{"compound": "Ca2 In1 Ni16", "space_group": "R3m", "method": "r²SCAN", "product of resistivity and electron mean free path along the least favourable axis [×10⁻¹⁶ Ω m²]": 16.6, "transport spin polarization [%]": 65}
{"compound": "Po1 Ra2 Se2", "space_group": "I4/mmm", "method": "r2SCAN+rVV10", "⟨V_Bader⟩(Ra) [Å3]": 32.6, "⟨V_Bader⟩(Po) [Å3]": 47.8, "⟨V_Bader⟩(Se) [Å3]": 37.5}
{"compound": "Al1 Ga1 In2 S4", "space_group": "Cm", "system": "(010) plane strained biaxially by +1%", "method": "r²SCAN", "atomic volume [A^3/atom]": 24.4}
{"compound": "RbO(011)/BaZnO₂(0001) interface, lattice match 3", "method": "r2SCAN+rVV10 with HSE06 band edges", "valence-band edge of RbO above that of BaZnO₂ [eV]": 1.12, "conduction-band edge of RbO above that of BaZnO₂ [eV]": 0.640}
{"compound": "CsMgSb", "space_group": "P4/nmm", "system": "at 300 K", "method": "r2SCAN+rVV10", "median phonon group velocity (heat-carrying modes, κ_max direction) [km/s]": 1.3, "median phonon lifetime (heat-carrying modes, κ_max direction) [ps]": 14}
{"compound": "Ga1 La2 Pd1", "space_group": "P4/mmm", "method": "GGA-PBEsol", "single-crystal elastic constant C13 [GPa]": 60.52, "single-crystal elastic constant C33 [GPa]": 77.89, "single-crystal elastic constant C44 [GPa]": 18.66, "direction-averaged Drude plasma frequency [eV]": 3.642, "bare in-plane plasma frequency ωp,ab [eV]": 3.665, "intraband plasma energy for polarisation parallel to the c axis [eV]": 3.594}
{"compound": "Cr5 Mn1", "space_group": "Cmmm", "method": "r²SCAN", "site-projected magnetic moment of Mn [Bohr magnetons]": 3.47}
{"compound": "C₁₆H₈Cl₂N₂O₂S₂", "space_group": "P-1", "method": "r2SCAN+rVV10", "⟨V_Bader⟩(C) [Å3]": 9.2, "⟨V_Bader⟩(H) [Å3]": 5.4, "⟨V_Bader⟩(O) [Å3]": 15.8, "⟨V_Bader⟩(N) [Å3]": 13.1, "⟨V_Bader⟩(S) [Å3]": 22.9, "⟨V_Bader⟩(Cl) [Å3]": 29.6}